PET-OMAD-S (machine-learned potential) gives In₃Ga₂N₄As (R3m) (+2.25% uniaxial strain along [0001], other dimensions held) a lowest optical phonon at the zone centre (negative if imaginary) of 44.54 cm⁻¹. PBEsol gives Pt₃Ni₂Au (P4/mmm) a lowest optical phonon at the zone centre (negative if imaginary) of 60.03 cm⁻¹. r²SCAN gives BeZnSn₂As₄ (I-4) a lowest optical phonon at the zone centre (negative if imaginary) of 75.27 cm⁻¹. PBEsol predicts that MnRu₂Sb (Fm-3m) has a lowest optical phonon at the zone centre (negative if imaginary) of 183.9 cm⁻¹. r²SCAN predicts that ZrMn₂As₂ (I4/mmm) has a lowest optical phonon at the zone centre (negative if imaginary) of 108.8 cm⁻¹. HSE06 gives CoCN₂ (P6₃/mmc) (-2% biaxial strain in the (0001) plane) a lowest optical phonon at the zone centre (negative if imaginary) of 81.80 cm⁻¹. r²SCAN predicts that Na2InRhCl6 (R3) has a lowest optical phonon at the zone centre (negative if imaginary) of 72.72 cm⁻¹. LDA predicts that GeSe (Cmcm) has a lowest optical phonon at the zone centre (negative if imaginary) of 19.71 cm⁻¹. vdW-DF-C09 predicts that AsSeCl (P3m1) (-1.5% biaxial strain in the (0001) plane) has a lowest optical phonon at the zone centre (negative if imaginary) of 132.6 cm⁻¹. PBEsol predicts that Sc₂RhZn (P4/mmm) has a lowest optical phonon at the zone centre (negative if imaginary) of 120.7 cm⁻¹, a resistivity from phonons at 300 K (along c) of 15.37 μΩ cm, an electron-phonon coupling constant λ of 0.298 and an electrons' mean free path at 300 K of 8.143 nm. PET-OMat-S (machine-learned potential) predicts that Ni2CuGa (P4/mmm) (+6.75% shear strain between [110] and [001]) has a lowest optical phonon at the zone centre (negative if imaginary) of 147.6 cm⁻¹. MACE-MPA-0 (machine-learned potential) predicts that SnGe₂Si₅ (Pmm2) has a lowest optical phonon at the zone centre (negative if imaginary) of 69.94 cm⁻¹. r²SCAN predicts that Cd₂Be₂SSe₃ (P3m1) has a lowest optical phonon at the zone centre (negative if imaginary) of 26.71 cm⁻¹. PET-OMAD-S (machine-learned potential) gives InAlTe2 (Cc) a lowest optical phonon at the zone centre (negative if imaginary) of 24.18 cm⁻¹. r²SCAN predicts that Zr₄AgGa (I422) has a lowest optical phonon at the zone centre (negative if imaginary) of 100.8 cm⁻¹. SevenNet-0 (machine-learned potential) gives TaMo₄CN₄ (P3m1) a lowest optical phonon at the zone centre (negative if imaginary) of 54.97 cm⁻¹. PBEsol predicts that NaLiZnS₂ (P3m1) has a lowest optical phonon at the zone centre (negative if imaginary) of 106.0 cm⁻¹, a mean electronic relative permittivity of 4.854 and a long-wavelength refractive index (mean over directions) of 2.203. PBEsol gives Cd2ZnS3 (P3m1) a lowest optical phonon at the zone centre (negative if imaginary) of 37.98 cm⁻¹. HSE06 predicts that Ru2InSn (P4/mmm) has a lowest optical phonon at the zone centre (negative if imaginary) of 121.2 cm⁻¹. PBEsol predicts that TaNbSi (Fmmm) has a lowest optical phonon at the zone centre (negative if imaginary) of 110.1 cm⁻¹. MACE-MPA-0 (machine-learned potential) predicts that CsNbO₃ (P4mm) has a lowest optical phonon at the zone centre (negative if imaginary) of 74.66 cm⁻¹. PBEsol gives HfZrCSe (P-6m2) a lowest optical phonon at the zone centre (negative if imaginary) of 82.86 cm⁻¹, a resistivity from phonons at 300 K (in the basal plane) of 11.81 μΩ cm, a resistivity from phonons at 300 K (along c) of 19.78 μΩ cm, an electron-phonon coupling constant λ of 0.118 and an electrons' mean free path at 300 K of 26.00 nm. PBEsol gives RbAg2RhF6 (R-3) a lowest optical phonon at the zone centre (negative if imaginary) of 57.76 cm⁻¹, a mean electronic relative permittivity of 3.187, a long-wavelength refractive index (mean over directions) of 1.785 and a birefringence (extraordinary less ordinary index) of -0.020. LDA predicts that beta-Sn (I41/amd) (+1.6% biaxial strain in the (100) plane) has a lowest optical phonon at the zone centre (negative if imaginary) of 47.28 cm⁻¹.